Calculated properties

r2SCAN meta-GGA run on ZrTi₃Co₄Ni₄Zn₄ (#23) finished: unit-cell volume = 398.8 Å³, number of formula units Z = 2, volume per atom = 12.46 Å³
PET-OMat-S (machine-learned potential) run on K2AgCoF6 (Fm-3m) finished: unit-cell volume = 615.0 Å³, number of atoms in the cell = 40, volume per atom = 15.37 Å³
DFT (PBEsol) run on lanthanum cuprate (#64) finished: unit-cell volume = 373.7 Å³, number of atoms in the cell = 28
r2SCAN meta-GGA run on KNaCaTaAs₃ (#62) finished: unit-cell volume = 752.9 Å³, number of formula units Z = 4
r2SCAN meta-GGA run on LaNi₃Zn₂ (#65) finished: unit-cell volume (Z = 2) = 183.0 Å³
r2SCAN meta-GGA run on Pb3GeTe4 (P4/mmm) finished: unit-cell volume = 264.1 Å³, number of atoms in the cell = 8
r2SCAN meta-GGA run on B2 CoFe finished: unit-cell volume = 22.83 Å³, number of formula units Z = 1
DFT (PBEsol) run on FeB-type titanium monoboride finished: unit-cell volume = 83.18 Å³, number of formula units Z = 4
r2SCAN meta-GGA run on FePd₃GaAl₃ (#160) finished: unit-cell volume (hexagonal axes) = 332.4 Å³, number of formula units Z = 3
r2SCAN meta-GGA run on Ti3VC4 (Pm-3m) finished: unit-cell volume = 78.32 Å³, number of formula units Z = 1
MS2 run on TiRhAs (#216) finished: unit-cell volume = 199.8 Å³, number of atoms in the cell = 12
DFT (PBEsol) run on zinc silicon nitride (#187) finished: unit-cell volume = 40.16 Å³, number of atoms in the cell = 4
MACE-MPA-0 (machine-learned potential) run on ScGaO₃ (#62) finished: unit-cell volume = 207.1 Å³, number of formula units Z = 4
r²SCAN+rVV10 run on icosahedral boron arsenide (B₆As) finished: unit-cell volume (hexagonal axes, 42 atoms) = 386.0 Å³, volume per atom = 9.190 Å³
DFT-LDA run on Sn3Si3P8 (Pm) finished: unit-cell volume = 317.4 Å³, number of formula units Z = 1, volume per atom = 22.67 Å³
DFT (PBE) run on TlGaSSe (#160) finished: unit-cell volume (hexagonal axes, Z = 3) = 290.2 Å³
r2SCAN meta-GGA run on ZrCoCuSi₂ (#22) finished: unit-cell volume = 275.2 Å³, number of formula units Z = 4, volume per atom = 13.76 Å³
PET-OMAD-S (machine-learned potential) run on BiSe3 (P4/mmm) finished: unit-cell volume = 99.66 Å³, number of atoms in the cell = 4
r2SCAN meta-GGA run on CeCoNiSb2 (P4/nmm) finished: unit-cell volume (10 atoms) = 191.4 Å³, volume per atom = 19.14 Å³
MACE-MPA-0 (machine-learned potential) run on Co5Ge2Si3 (P4/mmm) finished: unit-cell volume = 110.8 Å³, number of atoms in the cell = 10
DFT (PBE) run on AgInSe2 (P3m1) finished: unit-cell volume = 118.2 Å³, number of atoms in the cell = 4
r2SCAN meta-GGA run on MgVAsO₆ (#163) finished: unit-cell volume = 182.0 Å³, number of formula units Z = 2
rev-vdW-DF2 run on Sn₂SiC (#160) finished: unit-cell volume (hexagonal axes, Z = 3) = 244.0 Å³
optPBE-vdW run on GeSi₃ (#10) finished: unit-cell volume = 170.5 Å³, number of formula units Z = 2
r²SCAN+rVV10 run on KCuSe (P63/mmc) finished: unit-cell volume (6 atoms) = 141.3 Å³
r²SCAN+rVV10 run on Ca4OF6 (P63mc) finished: unit-cell volume = 300.5 Å³, number of formula units Z = 2, volume per atom = 13.66 Å³
r2SCAN meta-GGA run on Na₅TlO₄ (#18) finished: unit-cell volume = 294.4 Å³, number of formula units Z = 2
DFT (PBE) run on Na₂H₂OS (#6) finished: unit-cell volume (6 atoms) = 91.42 Å³, volume per atom = 15.24 Å³
r2SCAN meta-GGA run on CsCl-type TiRu finished: unit-cell volume = 28.84 Å³, number of formula units Z = 1
r2SCAN meta-GGA run on Cd₇Ga (#187) finished: unit-cell volume = 175.4 Å³, number of atoms in the cell = 8, volume per atom = 21.93 Å³
r2SCAN meta-GGA run on Y₃SbO₃ (#62) finished: unit-cell volume = 1040 Å³, number of atoms in the cell = 56
SevenNet-l3i5 (machine-learned potential) run on RuCoNiAl₃ (#156) finished: unit-cell volume (6 atoms) = 74.19 Å³